Calculated properties

We ran r2SCAN on Ga1 Zn15 in P-6m2, No. 187 and found that its E_f is 0.0 eV per atom.
We ran r2SCAN on Hf3NbZn8 in P3m1 and found that its μ_0M_s is 0.21 T and its Fermi-level spin polarization is -35 %.
When B1 Mg2 O5 Rh1 in Pbam, No. 55 is calculated with r2SCAN, the Vzz at the Rh nucleus is 3.22 ×10²¹ V/m², the quadrupole asymmetry parameter for rhodium is 0.26, the Vzz at the B nucleus is 2.69 ×10²¹ V/m², the quadrupole asymmetry parameter for boron is 0.15, the unsigned quadrupole coupling constant (QCC) of B is 2.64 MHz and the position of the highest-frequency peak in the boron NQR spectrum is 1.32 MHz.
We ran r2SCAN+rVV10 with HSE06 band edges on the LaOI/ZrS2 vdW heterojunction and found that its CBO (LaOI relative to ZrS2) is 2.53 eV.
When Bi3 Cr1 O7 in C222_1, No. 20 is calculated with r2SCAN+U, the slope of Eg versus pressure is -7.5 meV/GPa, the calculated bandgap volume deformation potential αV is 1.02 eV, the calculated V(∂Eg^dir/∂V) is -0.40 eV, the logarithmic volume derivative of the magnetic moment is 0.08 and the bulk modulus is 136 GPa.
When B2 Fe1 Ni1 in Amm2, No. 38 is calculated with r2SCAN (remark: metallic, and in good metals electrons carry most of the heat), the Pugh's ductility index (B/G) is 1.69, the longitudinal speed of sound is 8.12 km s⁻¹, the transverse wave speed cT is 4.67 km s⁻¹, the Debye-averaged speed of sound is 5.19 km s⁻¹, the Debye temperature TD is 773 K and the minimum lattice contribution to the thermal conductivity is 2.4 W m-1 K-1.
We ran r2SCAN on Ba1 O5 Y2 Zn1 in Pnma, No. 62 and found that its elastic modulus c44 is 56.9 GPa, its elastic modulus c55 is 90.6 GPa and its elastic modulus c66 is 39.7 GPa.
We ran r2SCAN on Ag7 Ca3 Ga4 in C2/m, No. 12 and found that its electronic density of states at the Fermi level N(EF) is 0.39 per eV per atom.
When ordered Zr0.5Ti0.5S3 in Pm, No. 6 is calculated with DD-RSH-CAM, the calculated electronic band gap is 1.7 eV.
When holes in La2Te4O11 in C2/c is calculated with HSE06 with spin–orbit coupling, the 300 K Seebeck coefficient when doped to 1e+18 carriers per cubic centimeter is 573 μV K⁻¹, the 300 K Seebeck coefficient when doped to 1e+19 carriers per cubic centimeter is 375 μV K⁻¹ and the 300 K Seebeck coefficient when doped to 1e+20 carriers per cubic centimeter is 185 μV K⁻¹.
We ran r2SCAN on Ag1 Ba2 Bi1 O6 in Fm-3m, No. 225 and found that its Vzz at the Ag nucleus is 0.00 ×10²¹ V/m², its Vzz at the Ba nucleus is 0.00 ×10²¹ V/m², its Vzz at the Bi nucleus is 0.00 ×10²¹ V/m², its Vzz at the O nucleus is 17.3 ×10²¹ V/m², its quadrupole asymmetry parameter for oxygen is 0.00 and its unsigned quadrupole coupling constant (QCC) of O is 10.7 MHz.
We ran r2SCAN on Ba1 In4 Se7 in Pmn2_1, No. 31 and found that its G-modulus is 7 GPa and its Young's modulus of elasticity is 18 GPa.